First-principles data

MgSiF6 (R-3) was studied in DD-r²SCANH, where its calculated band gap equals 14.99 eV.

Within r²SCAN+D3(BJ)+SOC, TiNb2CN2 (I4/mmm) is found to have a calculated band gap of 0.00 eV.

Th(CN2)2 (P4/mmm) was studied in DFT-r2SCAN, where its density equals 5.51 g/cm³ and its E_coh per atom equals 6.50 eV per atom.

La2NiNpO6 (P21/c) was studied in DFT-r2SCAN, where its magnetic moment per atom equals 0.00 μB/atom.

Within DFT-PBEsol, W2RuPt (Pmm2) is found to have a resistivity ρ at 300 K of 21.0 μΩ cm.

Within r²SCAN+U+rVV10, TiMoCl6 (P312) is found to have a magnetic moment per atom of 0.00 μB/atom.

Within DFT-PBE, Cu with 0.15% Zr, 150 nm grains and Σ5(310) boundaries is found to have a segregation energy E_seg of -1.80 eV.

fcc Ca (Fm-3m) (shear strain of +4.5% between the [001] and [110] directions) was studied in DFT-PBEsol (remark: doubtful), where its electron-phonon coupling constant λ equals 0.130.

Within r²SCAN+rVV10, Sr2CuF6 (Cmce) is found to have a density of 4.43 g/cm³, an energy relative to competing phases of 3 meV atom⁻¹ and an E_coh per atom of 4.96 eV per atom. As measured, Sr2CuF6 (P-4b2) has a density of 4.36 g/cm³ (X-ray density, X-ray powder diffraction).

C5H2NBrCl4 (P1) (spin-unpolarized) was studied in r²SCAN+D4, where its density equals 2.03 g/cm³.

Tl2PdSe2 (Cmcm) was studied in r²SCAN+rVV10, where its magnetic moment per atom equals 0.00 μB/atom.

Within r²SCAN+U, Ag3Ti2F14 (P-1) is found to have a calculated smallest direct gap of 0.48 eV.

B2 IrAl ((001)-plane biaxial strain: -1.5%) was studied in DFT-PBEsol, where its density of states N(E) averaged over approximately EF ± 0.2 eV equals 0.296 states/eV per atom, its direction-averaged Drude plasma frequency equals 4.634 eV, its in-plane Drude plasma frequency equals 4.403 eV, its bare c-axis plasma frequency ωp,c equals 5.063 eV, its orientation-averaged ρλ product equals 17.52 10⁻¹⁶ Ω m² and its in-plane ρλ product equals 25.48 10⁻¹⁶ Ω m².

Within MACE-MPA-0 (machine-learned potential), Cd incorporated on the Zn sublattice (Cd_Zn) in B2 MnZn (site fraction 1/16) is found to have an energy of substitution of 0.78 eV.

Within DFT-PBE, CsLaHfZrO6 (Cm) (SL with (m, n) = (1, 1)) (remark: doubtful) is found to have an electron effective mass of 0.80 m₀.

Pt2In5 (Cmcm) was studied in DFT-PBE, where its cell volume per atom equals 23.3 Å^3/atom.

Ba2HfGeO6 (Fm-3m) was studied in DFT-HSE06, where its calculated smallest direct gap equals 5.88 eV.

AgScSe2 (R-3m) (no spin) was studied in r²SCAN+rVV10, where its density equals 4.98 g/cm³ and its E_coh per atom equals 4.39 eV per atom. As measured, AgScSe2 (orthorhombic, AgErSe2 type, P212121) has a density of 5.33 g/cm³ (X-ray density).

NaLi3MoO5 (P-1) was studied in DFT-r2SCAN, where its formation energy from the elements equals -2.21 eV per atom.

Within r²SCAN+rVV10, KLi2PS4 (I-42m) is found to have a magnetic moment per atom of 0.00 μB/atom.

Within DFT-r2SCAN, KBiTe2 (R-3m) is found to have an optical dielectric constant calculated with r2SCAN of 10.12.

L10 PtZn (under 5 GPa pressure) was studied in DFT (LDA), where its calculated band gap equals 0.00 eV.

W2ReSi2 (P4/mbm) was studied in PET-OMAD, quasi-harmonic to first order (on a structure that the potential relaxed and DFT didn't), where its direction-averaged linear CTE at 300 K (MLIP) equals 3.0 ppm/°C, its mean linear thermal expansion coefficient from 300 to 1000 K predicted by a machine-learning potential equals 3.4 ppm/°C, its average Grüneisen parameter at 300 K from a machine-learning potential equals 0.91, its a-axis CTE at 300 K (MLIP) equals 4.4 ppm/°C, its b-axis CTE at 300 K (ML potential) equals 4.4 ppm/°C and its αc (300 K, MLIP) equals 0.0 ppm/°C.

A two-dimensional structure of α-GeS (number of layers: 1) was studied in rev-vdW-DF2, where its energy of cleavage equals 0.50 J/m².

Within r²SCAN+U, CoO2 (Pna21) is found to have a magnetic moment per atom of 0.00 μB/atom.

Within DFT-PBE, Li7ZnB2 (P-6) is found to have a density of 1.51 g/cm³, an energy relative to competing phases of 47 meV atom⁻¹, an E_coh per atom of 2.55 eV per atom and a N(EF) of 0.20 per eV per atom.

Within DFT-HSE06, Sr2Ca (Pnma) is found to have a cell volume per atom of 51.6 Å^3/atom.

Within DFT-r2SCAN, Na3YF6 (P21) is found to have a calculated band gap of 7.06 eV.

Within DFT-r2SCAN, Cu2AsPS2 (C2221) is found to have a formation energy from the elements of -0.20 eV per atom.

ZrCoBi (F-43m) was studied in DFT-PBEsol (remark: without LO-TO splitting), where its maximum zone-center phonon frequency (no LO-TO splitting) equals 223 cm⁻¹.

ScAuGe (P63mc) (-4.5% biaxial strain in the (0001) plane, other dimensions held) was studied in DFT-PBEsol (remark: doubtful), where its density of states N(E) averaged over approximately EF ± 0.2 eV equals 0.186 states/eV per atom.

Ca2SiO4 (Pna21) was studied in DFT-r2SCAN, where its density equals 3.17 g/cm³, its energy relative to competing phases equals 21 meV atom⁻¹ and its E_coh per atom equals 6.19 eV per atom. Measurements on it find a density of 3.158 g/cm³ (α'L, high-temperature polymorph).